First-principles data

Q: What does r2SCAN+rVV10 give for CoRhTe4 [No. 10]?
A: The energy above the convex hull is 34 meV per atom, the cohesion energy is 3.77 eV atom⁻¹, the DOS at EF is 0.49 per eV per atom, the band value of the electronic specific heat coefficient is 6.90 mJ/(mol K²), the calculated density is 7.98 g/cc and the spin-orbit-corrected formation energy per atom is -0.301 eV atom⁻¹.

Task: estimate the r2SCAN result for Sr2AgZn3 [No. 8].
Answer: energy above the convex hull 12 meV per atom, cohesion energy 2.07 eV atom⁻¹, DOS at EF 0.62 per eV per atom, band value of the electronic specific heat coefficient 8.76 mJ/(mol K²) and calculated density 5.56 g/cc

Q: What does r2SCAN give for Hf2ZrZn9 [No. 166]?
A: The energy above the convex hull is 5 meV per atom, the cohesion energy is 2.90 eV atom⁻¹, the DOS at EF is 0.48 per eV per atom, the band value of the electronic specific heat coefficient is 13.6 mJ/(mol K²), the calculated density is 9.15 g/cc and the spin-orbit-corrected formation energy per atom is -0.266 eV atom⁻¹.

Q: What does r2SCAN+rVV10 give for InAlSe3 [No. 36]?
A: The S_vib(50 K) is 26.5 J/(mol K), the S_vib(100 K) is 69.0 J/(mol K), the S_vib(200 K) is 135.0 J/(mol K), the S_vib(298 K) is 180.0 J/(mol K), the S_vib(600 K) is 264.0 J/(mol K) and the S_vib(1000 K) is 327.0 J/(mol K).

Q: What does LDA give for B2 RuAl [Pm-3m]?
A: The isotropically averaged linear thermal expansion coefficient (TEC) at 300 K is 7.656 10⁻⁶/K, the Grüneisen parameter at 300 K is 1.842, the heat capacity at 300 K under constant pressure is 45.68 J/(mol K) and the S(298.15 K) is 50.20 J/(mol K).

Task: estimate the a learned potential, quasi-harmonic to first order, at constant pressure, on a structure that the potential relaxed and DFT didn't result for Mg3Ga2Se6 [No. 146].
Answer: molar heat capacity Cp at 300 K using a machine-learning force field 255 J/(mol K)

Task: estimate the r2SCAN result for BaLaPd4Sn2 [No. 187].
Answer: energy above the convex hull 38 meV per atom, cohesion energy 4.40 eV atom⁻¹, DOS at EF 0.62 per eV per atom, band value of the electronic specific heat coefficient 11.68 mJ/(mol K²), calculated density 8.05 g/cc and spin-orbit-corrected formation energy per atom -0.790 eV atom⁻¹

Task: estimate the r2SCAN result for CaY2Zn6 [P6/mmm].
Answer: energy above the convex hull 24 meV per atom, cohesion energy 2.51 eV atom⁻¹, DOS at EF 0.57 per eV per atom, band value of the electronic specific heat coefficient 12.06 mJ/(mol K²) and calculated density 5.56 g/cc

Q: What does r2SCAN give for LaYGaAl [No. 216]?
A: The energy above the convex hull is 109 meV per atom, the cohesion energy is 4.13 eV atom⁻¹, the DOS at EF is 0.37 per eV per atom, the band value of the electronic specific heat coefficient is 3.48 mJ/(mol K²) and the calculated density is 5.35 g/cc.

Task: estimate the PBEsol+DMFT result for Cr8InGa [No. 83].
Answer: electronic specific heat coefficient 26.07 mJ/(mol K²)

Task: estimate the PBEsol+DMFT result for RhCo6Al [No. 187].
Answer: electronic specific heat coefficient 60.032 mJ/(mol K²)

Task: estimate the PBEsol+DMFT result for VNi2Zn [No. 123].
Answer: electronic specific heat coefficient 8.768 mJ/(mol K²)